Within r2SCAN+rVV10, RaInAlSe<sub>4</sub> (space group P4/nbm, No. 125) is found to have a cell volume of 447.6 Å³, a number of formula units Z of 2 and a volume per atom of 31.97 Å³. TaZnGaAl (space group I-4m2, No. 119) was studied in hybrid DFT (HSE06), where its cell volume equals 124.7 Å³ and its number of formula units Z equals 2. Within optB88-vdW, SrPtSb<sub>2</sub> (space group Cmmm, No. 65) is found to have a cell volume (Z = 2) of 222.3 Å³. Within r2SCANh, TiSn<sub>15</sub>O<sub>32</sub> (space group Fmmm, No. 69) is found to have a cell volume (192 atoms) of 2275 Å³. BiCrCl<sub>6</sub> (space group C2, No. 5) was studied in r2SCAN+rVV10, where its cell volume (16 atoms) equals 425.1 Å³. Within DFT-PBEsol, Ag5Cu (space group Amm2) is found to have a cell volume of 190.5 Å³ and a number of atoms in the cell of 12. Pb<sub>2</sub>SiGe<sub>2</sub> (space group Cm, No. 8) was studied in PET-OMat-S (machine-learned potential), where its cell volume (Z = 4) equals 595.8 Å³ and its volume per atom equals 29.79 Å³. Within SG4, LaZrN2 (space group R-3m) is found to have a cell volume (hexagonal axes, Z = 3) of 170.2 Å³.